Calculated properties

MgSnO₃ (Ibca, no. 73) by HSE06 => complexity factor of the electrons in HSE06 1, electron mass in HSE06, in the lightest direction 0.30 mₑ, electron mass in HSE06, in the heaviest direction 0.33 mₑ, assured complexity factor of the electrons in HSE06 1, assured density-of-states mass of the electrons in HSE06 0.31 mₑ, least vertical distance from the electrons' band to the next, near its edge, in HSE06, up to 5 eV 3.20 eV